| Formula | Space group | System | Theory | Result |
|---|---|---|---|---|
| KSnH | P21/m | - | PBEsol+SOC | formation enthalpy -0.22 eV per atom |
| WPt$_{3}$ | I4/mmm | - | r2SCAN | formation enthalpy -0.25 eV per atom |
| Cs2PuCl6 | P-3m1 | - | r2SCAN+rVV10 | electron DOS mass m$_{de}$ 11 m_0; conduction band effective density of states N$_{c}$ at 300 K 9.7e+20 cm^-3; energy difference from the first conduction band to the next with the same spin 0.13 eV; absolute energy difference between the majority- and minority-spin conduction band edges 1.06 eV; m$_{h}$ 4.3 m_0; hole density-of-states effective mass 4.9 m_0 |
| Ga$_{2}$S$_{2}$Te | I4$_{1}$md | substitutional Nb impurity at the Ga site, sublattice concentration 1/16 | PBEsol | total spin magnetic moment of the cell 2 μB; largest local magnetic moment (spin contribution) 1.053 μB |